r²SCAN+rVV10 predicts that CuSi₂AsP₂ (space group Cc) has a magnetization M of 0.00 μB/atom.